[r2SCAN+rVV10] Dy5Ru2Te2 (space group Cmce) (remark: 4f moments left out): magnetic moment = 0.00 μB per formula unit
[r2SCAN] CaNi4Sn (space group F-43m): magnetic moment = 0.00 μB per formula unit
[r2SCANh] Cu₄ZnS₃ (space group C2, monoclinic): magnetic moment = 0.00 μB per formula unit
[r2SCAN] Ti2Fe2Os2AlSb (space group P-4m2): magnetic moment = 0.00 μB per formula unit
[r2SCAN] Ti₃CrN₄ (space group R3̄m, rhombohedral) (remark: another spin order may be lower): magnetic moment = 2.11 μB per formula unit
[PBEsol] La₂BeGeSiB (space group P6₃mc, hexagonal): magnetic moment = 0.00 μB per formula unit
[r2SCAN] Li2Ca6Sc4O11 (space group R3m) (remark: the magnetic order is undecided): magnetic moment = 0.00 μB per formula unit
[v2-sregTM] CoNi₂Sn (space group P4/mmm, tetragonal) (remark: another spin order may be lower): magnetic moment = 1.18 μB per formula unit
[r2SCAN] TlMnCrSe₃ (space group P2₁/m, monoclinic): magnetic moment = 0.00 μB per formula unit
[r2SCAN] Cd4Nb2O9 (space group P-3c1): magnetic moment = 0.00 μB per formula unit
[r2SCAN+U] SrV₄O₈ (space group P2₁/c, monoclinic): magnetic moment = 6.00 μB per formula unit
[r2SCAN] PbMg₂O₄ (space group Imma, orthorhombic): magnetic moment = 0.00 μB per formula unit
[r2SCAN+rVV10] Be₂(BO₃)(OH)·H₂O (space group P1, triclinic): magnetic moment = 0.00 μB per formula unit
[r2SCAN+rVV10] Tl₂Cu₂HfTe₄ (space group C222, orthorhombic): magnetic moment = 0.00 μB per formula unit
[r2SCAN+rVV10] Ba₅Sn₆O₁₅ (space group P3̄m1, trigonal): magnetic moment = 0.00 μB per formula unit
[r2SCAN+rVV10] Sr₅Ir₄As₄Cl₂F₄ (space group I4/mmm, tetragonal): magnetic moment = 0.00 μB per formula unit
[r2SCAN] AgIn(SeO4)2 (space group C2/m): magnetic moment = 0.00 μB per formula unit
[r2SCAN+rVV10] titanium triselenide (space group P2₁/m, monoclinic): magnetic moment = 0.00 μB per formula unit
[r2SCAN] SrMn₂Sb₂ (space group P3̄m1, trigonal) (remark: not the ground state; doubtful: it relaxed to a cell whose proportions differ from the given one's by over 8%): magnetic moment = 9.90 μB per formula unit
[PBEsol] Fe3Ni2 (space group P4/mmm): magnetic moment = 8.46 μB per formula unit
[HSE06] Sc₅Co₄Ni (space group P4/mmm, tetragonal): magnetic moment = 1.44 μB per formula unit
[PBE] LaSc₂FeO₆ (space group R32, rhombohedral) (remark: another spin order may be lower): magnetic moment = 5.0 μB per formula unit
[r2SCAN+rVV10] Sr₃As₄O₁₂Br₂ (space group P3̄, trigonal): magnetic moment = 0.00 μB per formula unit
[r2SCAN] VNiPd₂ (space group P4/mmm, tetragonal): magnetic moment = 0.00 μB per formula unit
[r2SCAN+rVV10] KLiAu₂I₄ (space group I222, orthorhombic): magnetic moment = 0.00 μB per formula unit
[PBEsol] Zr₃VO₈ (space group Pm3̄m, cubic) (remark: another spin order may be lower): magnetic moment = 1.00 μB per formula unit
[PBE] Co₃Ga₃Al₄ (space group Im3̄m, cubic): magnetic moment = 0.00 μB per formula unit
[r2SCAN] V₃W₃B₈ (space group Pmm2, orthorhombic) (remark: the magnetic order is undecided): magnetic moment = 0.00 μB per formula unit
[PBE+U] Sr₄IrMnO₈ (space group P4/mmm, tetragonal) (remark: another spin order may be lower): magnetic moment = 3.77 μB per formula unit
[r2SCAN] NaMn₂AsS (space group Amm2, orthorhombic): magnetic moment = 0.00 μB per formula unit
[r2SCAN+rVV10] SiTeSe (space group Cc): magnetic moment = 0.00 μB per formula unit
[HSE06] Co₈Ni (space group I4/mmm, tetragonal): magnetic moment = 16.15 μB per formula unit